{"compound": "ferroelectric orthorhombic hafnium dioxide", "system": "vacancy on the oxygen sublattice, site 4a at 0.13 0.43 0.36", "method": "DD-RSH-CAM", "E_ZPL (hole capture, initial charge +1) [eV]": 4.36, "Franck–Condon relaxation energy on hole trapping by the +1 charge state [eV]": 1.12, "mean phonon energy E_ph for capture of a hole by the +1 charge state [meV]": 51, "Huang–Rhys factor S (lower bound, hole capture, q = +1)": 21.9, "classical activation energy for non-radiative capture of a hole by the defect with charge +1 [eV]": 2.35, "luminescence band maximum for radiative capture of a hole by the defect with charge +1 [eV]": 3.24}
{"compound": "triclinic C18H30Ag6N4O18S2", "space_group": "P-1, No. 2", "method": "r2SCAN+rVV10 shifted to the HSE06 gap", "principal refractive index at 589 nm (48° from b)": 1.72, "principal index of refraction at λ = 589 nm with vibration direction 46° from c": 1.88, "refractive index at 589 nm in a direction 31° from the a axis": 1.91}
{"compound": "Bi2O2(TeO3)", "space_group": "Aem2", "system": "Te vacancy", "method": "r2SCAN+rVV10 with HSE06 band edges", "remark": "further charges may be stable", "ε(+1/+2) − E_v [eV]": 1.23, "E_c − ε(+1/+2) [eV]": 1.91, "ε(−1/+1) − E_v [eV]": 1.38, "E_c − ε(−1/+1) [eV]": 1.76, "ε(−4/−1) − E_v [eV]": 1.59, "E_c − ε(−4/−1) [eV]": 1.55}
{"compound": "infinite-layer CuCaO2 (001) surface", "system": "terminated by a half layer of CuO2, with Ca beneath", "method": "r2SCAN", "outward relaxation of surface Cu atoms relative to the slab center [Å]": -0.02, "outward relaxation of surface O atoms relative to the slab center [Å]": -0.33}
{"compound": "monoclinic SnSrSiO5 (130) surface", "space_group": "C2/c, No. 15", "system": "terminated by 2 O, with O beneath", "method": "r2SCAN", "E_surf [J/m^2]": 1.4}
{"compound": "monoclinic thorium tritelluride (ThTe3)", "space_group": "P21/m, No. 11", "method": "r2SCAN+rVV10", "average net Bader charge per Th atom [e]": 1.98, "average net Bader charge per Te atom [e]": -0.66}
{"compound": "cubic ZnAgCaSr", "space_group": "F-43m, No. 216", "method": "r2SCAN", "n(Ag 4d) per atom summed over filled states": 9.9, "centre of gravity of the occupied Ag 4d states with respect to the Fermi energy [eV]": -4.80, "n(Zn 3d) per atom summed over filled states": 10, "centre of gravity of the occupied Zn 3d states with respect to the Fermi energy [eV]": -7.24}
{"compound": "tetragonal stannous sulfide (SnS)", "space_group": "P4/nmm, No. 129", "method": "r2SCAN+rVV10 shifted to the HSE06 gap", "n_o(589 nm)": 5.01, "index of refraction along c at a wavelength of 589 nm": 3.60, "experiment": "SnS (orthorhombic): refractive index 3.6 (single crystal, infrared, extrapolated to zero wavelength, excluding lattice and free-carrier parts, infrared reflection)"}
{"compound": "tetragonal RhNi2Fe", "space_group": "I4/mmm, No. 139", "method": "r2SCAN", "imaginary dielectric function ε_2 (interband only) at 0.5 eV": 29, "imaginary dielectric function ε_2 (interband only) at 0.75 eV": 36, "imaginary dielectric function ε_2 (interband only) at 1 eV": 45, "imaginary dielectric function ε_2 (interband only) at 1.25 eV": 48, "imaginary dielectric function ε_2 (interband only) at 1.5 eV": 41, "imaginary dielectric function ε_2 (interband only) at 2 eV": 34}
{"compound": "orthorhombic VZr2N3", "space_group": "Immm, No. 71", "method": "r2SCAN", "magnetization M [μB per atom]": 0.3}
{"compound": "HTT NiLa2O4", "system": "+1% biaxial strain in the (001) plane", "method": "PBEsol", "density of electronic states g(E) within roughly 0.2 eV on either side of the Fermi level [states/eV per atom]": 0.258, "degree of spin polarisation around E_F [%]": -51.56, "highest spin moment of any atom [μB]": 0.410, "experiment": "unstrained NiLa2O4 (phase not stated): ordered moment 1.68 μB (for Ni, neutron diffraction)"}
{"compound": "amorphous Sn40In36Si24 oxide", "method": "r2SCAN+rVV10", "remark": "a learned potential made the glass", "high-frequency dielectric constant": 3.80, "total static dielectric constant": 13.5}
{"compound": "orthorhombic PtAgPS2", "space_group": "Cmc21, No. 36", "method": "r2SCAN", "remark": "signs depend on the cell's orientation", "e15 coefficient [C m⁻²]": 0.26, "e24 coefficient [C m⁻²]": 0.29, "e31 coefficient [C m⁻²]": 0.33, "e32 coefficient [C m⁻²]": -0.14, "e33 coefficient [C m⁻²]": -0.37}
{"compound": "trigonal NbLiNaBr6", "space_group": "P-31c, No. 163", "method": "HSE06", "largest sphere-integrated Nb moment magnitude [μB]": 0.70}
{"compound": "Au2N2C2SO", "space_group": "Pm", "system": "+3% biaxial strain in the (001) plane", "method": "rVV10", "lowest zone-center optical phonon frequency (negative if imaginary) [cm^-1]": 48.32}
{"compound": "monoclinic In2Ba3As4", "space_group": "C2/m, No. 12", "system": "lead substitutional on indium, 1 in 6", "method": "r2SCAN", "a [Å]": 14.97, "lattice parameter b [Å]": 4.574, "lattice parameter c [Å]": 10.30, "average distance from the dopant site to its 4 nearest neighbors [Å]": 2.885, "ΔV/V (per-atom volumes) [%]": 1.229}